Calculated properties

monoclinic Ba(SCN)₂ (C2/c) | hybrid DFT (HSE06) | cell volume (Z = 4) 629.2 Å³
cubic LiCl (F4̄3m) | hybrid DFT (HSE06) | cell volume 164.6 Å³ | number of formula units Z 4 | volume per atom 20.57 Å³
monoclinic Ca₂AgCu₂ (C2/c) | DFT (PBEsol) | cell volume 411.1 Å³ | number of formula units Z 4 | volume per atom 20.56 Å³
tetragonal InAl₄Sb₅ (I4̄) | DFT (r2SCAN) | cell volume (20 atoms) 611.1 Å³
trigonal WSi₅C₆ (P3m1) | GFN1-xTB (tight binding) | cell volume 140.1 Å³ | number of atoms in the cell 12
rhombohedral RbCO₃ (R3̄c) | DFT (PBEsol) | cell volume (hexagonal axes) 601.2 Å³ | number of formula units Z 6
cubic Hg₄Se₃S (P4̄3m) | rev-vdW-DF2 | cell volume (8 atoms) 237.5 Å³
GaBAs2 (P-4m2) | DFT (PBE) | cell volume (Z = 1) 75.53 Å³ | volume per atom 18.88 Å³
tetragonal AgIn₄ (I4/mmm) | DFT (r2SCAN) | cell volume (Z = 2) 239.5 Å³
orthorhombic TaCu (Cmcm) | DFT (PBEsol) | cell volume (Z = 4) 116.4 Å³ | volume per atom 14.55 Å³
CaYAgS3 (P21/m) | DFT (r2SCAN) | cell volume (12 atoms) 267.4 Å³
tetragonal BiOF (I4̄) | DFT (r2SCAN) | cell volume 455.0 Å³ | number of formula units Z 8 | volume per atom 18.96 Å³
α-FeSO₄ | DFT (PBE) | cell volume (24 atoms) 290.4 Å³ | volume per atom 12.10 Å³
orthorhombic MnFe₂Pt₃Ni₆ (Pmm2) | DFT (r2SCAN) | cell volume 148.2 Å³ | number of formula units Z 1
rhombohedral UAu₂Sn (R3̄m) | MACE-MPA-0 (machine-learned potential) | cell volume (hexagonal axes, Z = 3) 265.2 Å³
cubic GeS (F4̄3m) | DFT (LDA) | cell volume (8 atoms) 207.5 Å³